At the DFT (r2SCAN) level, the (110) facet of Ti6Ru7Al16 (Fm-3m) (2 Al termination above 2 Ti, 2 Al and 4 Ru and, on the other side, Ti2Ru3Al8 termination above 2 Al) shows an average surface energy of the two slab faces of 1.91 J/m² and an average isotropic surface stress (positive = tensile) of 1.8 N/m. According to DFT (r2SCAN), the (10-11) facet of Sr2CaO3 (P-3m1) (a half layer of Sr termination above O and Sr and, on the other side, a half layer of Sr termination above O and Ca) has an average surface energy of the two slab faces of 0.98 J/m², an occupied surface-state level above the bulk VBM of 0.17 eV, an E_CBM − ESS (lowest unoccupied surface state) of 1.19 eV and an average isotropic surface stress (positive = tensile) of 0.9 N/m. According to DFT (r2SCAN), the (100) surface of Ti7NbN8 (Fm-3m) (ending in Ti3NbN4 over Ti4N4 and, on the other side, ending in Ti4N4 over Ti3NbN4) has an average surface energy of the two slab faces of 1.49 J/m² and an average isotropic surface stress (positive = tensile) of 4.0 N/m. According to DFT (r2SCAN), the (10-11) facet of Sr9In3O2 (P-3m1) (Sr termination above SrIn3 and, on the other side, Sr6O2 termination above Sr) has an average surface energy of the two slab faces of 0.54 J/m² and an average isotropic surface stress (positive = tensile) of 0.5 N/m. At the DFT (r2SCAN) level, the (10-10) facet of 8H-zinc sulfide (Zn2S2 termination above Zn3S3 and, on the other side, Zn3S3 termination above Zn3S3) shows an average surface energy of the two slab faces of 0.85 J/m², an occupied surface-state level above the bulk VBM of 2.07 eV and an average isotropic surface stress (positive = tensile) of -0.1 N/m. At the DFT (r2SCAN) level, the (110) facet of Zr2Cr4Si5 (Ibam) (Si termination above Si and, on the other side, Si termination above Si and 3 Cr) shows an average surface energy of the two slab faces of 1.82 J/m² and an average isotropic surface stress (positive = tensile) of 1.1 N/m. At the DFT (r2SCAN) level, the (11-21) surface of ThCoSn (P-62m) (ending in CoSn over Th and, on the other side, ending in 2 Co over 2 Th) shows an average surface energy of the two slab faces of 1.20 J/m² and an average isotropic surface stress (positive = tensile) of 1.7 N/m. At the DFT (r2SCAN) level, the (101) facet of Mg3Pd4Ga (I4/mmm) (Mg termination above Pd and Mg and, on the other side, Pd termination above Ga) shows an average surface energy of the two slab faces of 1.33 J/m² and an average isotropic surface stress (positive = tensile) of 1.6 N/m. According to DFT (r2SCAN), the (110) facet of Mn2FeB2 (P4/mbm) (Mn termination above 2 Fe and, on the other side, B termination above Mn2B2) has an average surface energy of the two slab faces of 3.22 J/m² and an average isotropic surface stress (positive = tensile) of 3.0 N/m. According to DFT (r2SCAN), the (011) surface of TaW3 (Immm) (ending in W over W and Ta and, on the other side, ending in W over Ta) has an average surface energy of the two slab faces of 3.97 J/m² and an average isotropic surface stress (positive = tensile) of 2.8 N/m. According to DFT (r2SCAN), the (110) surface of Cr2As (P4/nmm) (ending in Cr over CrAs and, on the other side, ending in CrAs over Cr) has an average surface energy of the two slab faces of 1.10 J/m² and an average isotropic surface stress (positive = tensile) of 0.9 N/m. According to DFT (r2SCAN), the (110) surface of Sr4Ir6O19 (I23) (ending in SrO (out of SrO2) over IrO2 and, on the other side, ending in O (out of SrO2) over Ir) has an average surface energy of the two slab faces of 1.20 J/m² and an average isotropic surface stress (positive = tensile) of 0.1 N/m.